With r2SCAN meta-GGA, we obtain for MgSeO4 (Cmcm) a vibrational entropy S_vib at T = 50 K of 5.4 J/(mol K), a vibrational entropy S_vib at T = 100 K of 22.8 J/(mol K), a vibrational entropy S_vib at T = 200 K of 65.4 J/(mol K), a vibrational entropy S_vib at T = 298 K of 103.2 J/(mol K), a vibrational entropy S_vib at T = 600 K of 188.4 J/(mol K) and a vibrational entropy S_vib at T = 1000 K of 259.8 J/(mol K).